First-principles data

Al3Ru4W (space group I4/mmm, #139)
functional: r2SCAN meta-GGA
energy above the convex hull: 0.0 meV per atom
crystal binding energy relative to isolated atoms: 6.16 eV atom⁻¹
density of states at the Fermi level: 0.26 per eV per atom
γ_band: 4.96 mJ/(mol K²)
crystallographic density D_x: 10.16 g/cm3
formation energy with SOC: -0.664 eV atom⁻¹

Ni5PdTe6Se2 (space group R3m, #160), -1% isotropic strain within the (0001) plane
functional: PBEsol+DMFT
electronic specific heat coefficient: 29.05 mJ/(mol K²)

V12AuGe3 (space group Pmmm)
functional: r2SCAN meta-GGA
energy above the convex hull: 7 meV per atom
crystal binding energy relative to isolated atoms: 4.76 eV atom⁻¹
density of states at the Fermi level: 0.94 per eV per atom
γ_band: 35.4 mJ/(mol K²)
crystallographic density D_x: 7.78 g/cm3
formation energy with SOC: -0.323 eV atom⁻¹

In2AuAg2Pd2 (space group C2/m, #12)
functional: r2SCAN meta-GGA
energy above the convex hull: 93 meV per atom
crystal binding energy relative to isolated atoms: 3.43 eV atom⁻¹
density of states at the Fermi level: 0.30 per eV per atom
γ_band: 4.90 mJ/(mol K²)
crystallographic density D_x: 11.42 g/cm3
formation energy with SOC: -0.262 eV atom⁻¹

Ti4Sr4O11 (space group Amm2, #38)
functional: r2SCAN meta-GGA
energy above the convex hull: 35 meV per atom
crystal binding energy relative to isolated atoms: 6.33 eV atom⁻¹
density of states at the Fermi level: 0.22 per eV per atom
γ_band: 10.1 mJ/(mol K²)
crystallographic density D_x: 4.97 g/cm3

Ra2LuCmO6 (space group Fm-3m, #225)
functional: r2SCAN meta-GGA
energy above the convex hull: 0.0 meV per atom
crystal binding energy relative to isolated atoms: 5.84 eV atom⁻¹
density of states at the Fermi level: 0.32 per eV per atom
γ_band: 0.91 ×10⁻⁴ k_B/K per atom
crystallographic density D_x: 9.76 g/cm3
total magnetic moment: 5 μB per formula unit

La2Pd4AgP3 (space group P-4m2)
functional: r2SCAN meta-GGA
energy above the convex hull: 141 meV per atom
crystal binding energy relative to isolated atoms: 4.66 eV atom⁻¹
density of states at the Fermi level: 0.42 per eV per atom
γ_band: 10.0 mJ/(mol K²)
crystallographic density D_x: 8.08 g/cm3

BiIn5Au2Ni2 (space group P3m1, #156)
functional: PBEsol+DMFT
electronic specific heat coefficient: 13.05 mJ/(mol K²)

Al-La-Y-O-N glass (cation ratio Al:La:Y = 86:8:6, N/(N+O) = 0.3)
functional: r²SCAN+rVV10
remark: a learned potential made the glass
vibrational entropy (300 K): 1.73 k_B per atom
zero-point energy: 86.9 meV per atom

NbFeB4 (space group Pbam)
functional: r2SCAN meta-GGA
energy above the convex hull: 118 meV per atom
crystal binding energy relative to isolated atoms: 6.35 eV atom⁻¹
density of states at the Fermi level: 0.36 per eV per atom
γ_band: 5.16 mJ/(mol K²)
crystallographic density D_x: 6.40 g/cm3

Cd4TeSe2S (space group I-42m, #121)
functional: r²SCAN+rVV10
constant-volume heat capacity at 50 K: 88.0 J/(mol K)
constant-volume heat capacity at 100 K: 145.6 J/(mol K)
constant-volume heat capacity at 200 K: 181.6 J/(mol K)
constant-volume heat capacity at 298 K: 191.2 J/(mol K)
constant-volume heat capacity at 600 K: 197.6 J/(mol K)
constant-volume heat capacity at 1000 K: 198.4 J/(mol K)

α-Nb3Br8, freestanding sheet, 2L
functional: PBEsol+DMFT
electronic specific heat coefficient: 37.67 mJ/(mol K²)

Al3Ti (space group Fm-3m, #225)
functional: PBEsol+DMFT
electronic specific heat coefficient: 12.532 mJ/(mol K²)

Al3LiNa8F18 (space group P3, #143)
functional: a learned potential, harmonic, on a structure that the potential relaxed and DFT didn't
ω_upper/ω_lower of the lowest phonon gap (MLIP, 1 if none): 1.17
zero-point vibrational energy (ZPVE) from a machine-learning interatomic potential: 55.2 meV per atom
vibrational entropy at 298 K from a machine-learning potential: 687 J/(mol K)

TaZrC2 (space group Pmmn)
functional: GGA-PBEsol
lowest Γ-point phonon frequency excluding acoustic modes (imaginary reported as negative): 120.2 1/cm
average linear thermal expansion coefficient at 300 K: 5.541 ×10⁻⁶ K⁻¹
Grüneisen coefficient at a temperature of 300 K: 1.814
isobaric heat capacity at 300 K: 75.52 J/(mol K)
S_298.15: 74.48 J/(mol K)

amorphous As33Ga12Se55
functional: r²SCAN+rVV10
remark: a learned potential made the glass
vibrational entropy (300 K): 4.87 k_B per atom
zero-point energy: 26.9 meV per atom